r²SCAN+rVV10 gives intermetallic Cs3Sn3Bi (space group R3m) a net moment per formula unit of 0.00 μB.